{"formula": "CdFe₂O₄ spinel ferrite", "xc": "BLYP", "volume of the conventional unit cell [Å³]": 698.9, "number of formula units Z": 8}
{"formula": "BeSnTe₂", "sg": "I4̄2d, tetragonal", "xc": "HSE06+D3", "volume of the conventional unit cell (Z = 4) [Å³]": 437.4}